In2ZrF6 [No. 164]
functional: r2SCAN+rVV10
electron mass (in the ab plane): 0.52 m_e
electron mass (along c): 1.5 m_e

ZrSn(BO3)2 [R-3]
functional: r2SCAN meta-GGA
electron mass (in the ab plane): 1.5 m_e
electron mass (along c): 1.4 m_e

KGaCr2O8 [No. 147]
functional: r2SCAN meta-GGA
electron mass (in the ab plane): 2.1 m_e
electron mass (along c): 3.2 m_e

beta-magnesium arsenide
functional: r2SCAN meta-GGA
electron mass (in the ab plane): 0.36 m_e
electron mass (along c): 0.25 m_e

SrPaBr6 [No. 15]
functional: r2SCAN+rVV10
electron mass (at 21° from [101]): 29 m_e

C3H6Br2Cu2N6 [P21/m]
functional: r2SCAN+rVV10
electron mass (at 8° from the normal to the bc plane): 0.53 m_e
electron mass (at 8° from c): 0.62 m_e
electron mass (along b): 0.74 m_e

NaNi2S3 [P-3m1]
functional: r2SCAN meta-GGA
electron mass (in the ab plane): 0.39 m_e

K3CeNp2Te6 [No. 12]
functional: r2SCAN+rVV10
electron mass (at 4° from a): 19 m_e
electron mass (along b): 39 m_e

Fr3AmSb2O6 [P-3m1]
functional: r2SCAN meta-GGA
electron mass (in the ab plane): 2.5 m_e
electron mass (along c): 6.5 m_e

Cs3CrBr6 [P21/c]
functional: r2SCAN+U+rVV10
electron mass (normal to the ab plane): 3.0 m_e
electron mass (along b): 3.2 m_e
electron mass (along a): 3.9 m_e

Gd3Y13O24 [No. 1]
functional: r2SCAN meta-GGA
electron mass (at 8° from [110]): 0.65 m_e
electron mass (across that direction): 0.64 m_e

C6H8Cu2I2N2 [No. 2]
functional: r2SCAN+rVV10
electron mass (at 22° from [101]): 12 m_e
electron mass (at 6° from [10−1]): 16 m_e
electron mass (at 11° from the normal to the ac plane): 26 m_e

Cu2UO2(PO4)2 [No. 12]
functional: r2SCAN meta-GGA
electron mass (along b): 3.6 m_e
electron mass (at 2° from c): 13 m_e

RbNiPS4 [No. 140]
functional: r2SCAN+rVV10
electron mass (in the ab plane): 1.3 m_e
electron mass (along c): 0.82 m_e

SrH4P2O6 [P-1]
functional: r2SCAN+rVV10
electron mass (at 19° from the normal to the ac plane): 1.7 m_e
electron mass (along [101]): 3.0 m_e
electron mass (at 26° from [10−1]): 3.6 m_e

HoAgZrS4 [No. 74]
functional: r2SCAN meta-GGA
electron mass (along b): 0.35 m_e
electron mass (along a): 0.38 m_e
electron mass (along c): 0.77 m_e

NiSe3O9 [No. 9]
functional: r2SCAN+U
electron mass (at 9° from c): 3.5 m_e
electron mass (along b): 3.6 m_e
electron mass (at 9° from the normal to the bc plane): 12 m_e

Sr2AlSbSe5 [No. 36]
functional: r2SCAN+rVV10
electron mass (along a): 0.20 m_e
electron mass (along b): 3.9 m_e
electron mass (along c): 5.1 m_e

TbMoO4Cl [No. 12]
functional: r2SCAN meta-GGA
electron mass (at 26° from a): 1.2 m_e
electron mass (along b): 1.4 m_e
electron mass (at 26° from the normal to the ab plane): 2.1 m_e

C13H13NO2S [P21]
functional: r2SCAN+rVV10
electron mass (along a): 2.6 m_e
electron mass (along b): 8.5 m_e
electron mass (normal to the ab plane): 44 m_e

Sr2Ca(BO3)2 [R-3m]
functional: r2SCAN meta-GGA
electron mass (in the ab plane): 0.68 m_e
electron mass (along c): 0.41 m_e